First-principles data

Au5Sr4Ge2 in P2/m; r2SCAN; shortest Ge–Ge distance: 2.43 Å; nearest-neighbour bond length d(Au–Ge): 2.61 Å; shortest Au–Au distance: 2.83 Å; nearest-neighbour bond length d(Sr–Au): 3.17 Å
GdPdGe in Pmmn; r2SCAN; nearest-neighbour bond length d(Pd–Ge): 2.55 Å; nearest-neighbour bond length d(Gd–Pd): 2.96 Å; nearest-neighbour bond length d(Gd–Ge): 3.03 Å
Ca5CuAg2 in Pbam; r2SCAN; nearest-neighbour bond length d(Ca–Cu): 2.88 Å; nearest-neighbour bond length d(Ca–Ag): 3.16 Å
TiNi2Pt9 in P4/mmm; r2SCAN; nearest-neighbour bond length d(Ni–Pt): 2.68 Å; shortest Pt–Pt distance: 2.73 Å; nearest-neighbour bond length d(Ti–Pt): 2.74 Å
Cr5KTe6Se2 in C2/m; r2SCAN+rVV10; nearest-neighbour bond length d(Cr–Se): 2.52 Å; nearest-neighbour bond length d(Cr–Te): 2.70 Å; nearest-neighbour bond length d(K–Te): 3.67 Å
N2AsF5 in P1; r2SCAN+rVV10; shortest N–N distance: 1.09 Å; nearest-neighbour bond length d(As–F): 1.68 Å
La3OS2 in P-3m1; r2SCAN; nearest-neighbour bond length d(La–O): 2.66 Å; nearest-neighbour bond length d(La–S): 2.91 Å
In2La5Se2 in Cmce; r2SCAN+rVV10; shortest In–In distance: 2.88 Å; nearest-neighbour bond length d(La–Se): 3.05 Å
InMg2 in P-1; r2SCAN; nearest-neighbour bond length d(Mg–In): 3.08 Å
Al3Pd12Mo in P4/mmm; r2SCAN; nearest-neighbour bond length d(Pd–Al): 2.65 Å; nearest-neighbour bond length d(Mo–Pd): 2.73 Å; shortest Pd–Pd distance: 2.73 Å
TaNaF6 in Fm-3m; r2SCAN; nearest-neighbour bond length d(Ta–F): 1.91 Å; nearest-neighbour bond length d(Na–F): 2.27 Å
ZnNiMg in Imma; r2SCAN; nearest-neighbour bond length d(Ni–Zn): 2.45 Å; nearest-neighbour bond length d(Mg–Ni): 2.79 Å
IrMn2O6 in Pnnm; r2SCAN+U; nearest-neighbour bond length d(Mn–O): 1.93 Å; nearest-neighbour bond length d(Ir–O): 1.96 Å
PuNiCl6 in C2/m; r2SCAN+U+rVV10; nearest-neighbour bond length d(Ni–Cl): 2.40 Å; nearest-neighbour bond length d(Pu–Cl): 2.58 Å
Bi2CeK3Te6 in C2/m; r2SCAN+rVV10; nearest-neighbour bond length d(Bi–Te): 3.15 Å; nearest-neighbour bond length d(Ce–Te): 3.21 Å; nearest-neighbour bond length d(K–Te): 3.48 Å
HfTi2Pd4As4 in Pm; r2SCAN; nearest-neighbour bond length d(Pd–As): 2.43 Å; nearest-neighbour bond length d(Ti–As): 2.54 Å; nearest-neighbour bond length d(Hf–As): 2.72 Å
Na6O9S2 in Fm-3m; r2SCAN; nearest-neighbour bond length d(S–O): 1.48 Å; nearest-neighbour bond length d(Na–O): 2.28 Å
KPaWO6 in Imma; r2SCAN; nearest-neighbour bond length d(W–O): 1.91 Å; nearest-neighbour bond length d(Pa–O): 2.15 Å; nearest-neighbour bond length d(K–O): 2.90 Å
Rb2BaHgCl6 in P21/c; r2SCAN+rVV10; nearest-neighbour bond length d(Hg–Cl): 2.65 Å; nearest-neighbour bond length d(Ba–Cl): 3.01 Å; nearest-neighbour bond length d(Rb–Cl): 3.25 Å
C12H16N2OS in P-1; r2SCAN+rVV10; nearest-neighbour bond length d(H–N): 1.02 Å; nearest-neighbour bond length d(C–H): 1.08 Å; nearest-neighbour bond length d(C–O): 1.22 Å; nearest-neighbour bond length d(C–N): 1.33 Å; shortest C–C distance: 1.39 Å; nearest-neighbour bond length d(C–S): 1.68 Å
Mg2YSr in P4/mmm; r2SCAN; nearest-neighbour bond length d(Sr–Mg): 3.45 Å; nearest-neighbour bond length d(Y–Mg): 3.45 Å
WTi2O6 in P-31m; r2SCAN; nearest-neighbour bond length d(W–O): 1.98 Å; nearest-neighbour bond length d(Ti–O): 1.99 Å
CoNb3C in Cmcm; r2SCAN; nearest-neighbour bond length d(Nb–C): 2.18 Å; nearest-neighbour bond length d(Nb–Co): 2.54 Å
BeSn2Br6 in C2/c; r2SCAN+rVV10; nearest-neighbour bond length d(Be–Br): 2.17 Å; nearest-neighbour bond length d(Sn–Br): 2.66 Å